At the r2SCAN+D4 level, Ta$_{2}$Te$_{3}$ (space group C2/m) shows a total spin moment of 0.00 μB per formula unit. At the LDA (VWN) level, CuF$_{2}$ (space group P4$_{2}$/mnm) shows a total spin moment of 0.00 μB per formula unit. At the DFT-PBEsol level, ZrCo$_{2}$PbO$_{6}$ (space group P4/mmm) (remark: doubtful) shows a total spin moment of 0.42 μB per formula unit. According to DFT (r2SCAN), Ni6Pd5Ge6 (space group I4/mmm) has a total spin moment of 0.00 μB per formula unit. According to r2SCAN+U, Ni$_{5}$Ca$_{2}$O$_{12}$ (space group P$\bar{1}$) has a total spin moment of 0.00 μB per formula unit. At the r2SCAN+U level, HgCuK$_{2}$F$_{6}$ (space group I4/m) shows a total spin moment of 0.00 μB per formula unit. At the DFT-PBE level, SrLiHTe (space group P3m1) shows a total spin moment of 0.00 μB per formula unit. At the DFT (r2SCAN) level, NiFeCaP$_{2}$ (space group I$\bar{4}$m2) shows a total spin moment of 0.00 μB per formula unit. At the DFT (r2SCAN) level, CoReHf$_{2}$ (space group Fm$\bar{3}$m) shows a total spin moment of 0.00 μB per formula unit. At the OFR2 level, Rh$_{5}$V$_{3}$ (space group Amm2) shows a total spin moment of 0.00 μB per formula unit. According to DFT (r2SCAN), Ga$_{2}$CuNb (space group P4/mmm) has a total spin moment of 0.00 μB per formula unit. At the DFT (r2SCAN) level, Ta$_{2}$Hg$_{5}$Te$_{2}$S$_{2}$ (space group P$\bar{3}$m1) (remark: the magnetic order is undecided) shows a total spin moment of 1.48 μB per formula unit.